First-principles data

Task: estimate the r2SCAN result for Mg3V2O8 [R-3m].
Answer: orientation-averaged linear expansion coefficient α(300 K) 8.8 10⁻⁶/K, mean αL (300–1000 K) 10.6 10⁻⁶/K, fully quasi-harmonic thermal expansion coefficient at 300 K 9.1 10⁻⁶/K, average Gruneisen parameter at 300 K 1.18, isochoric temperature derivative of pressure at 300 K 3.2 MPa/K and zero-point volume expansion 0.93 % of volume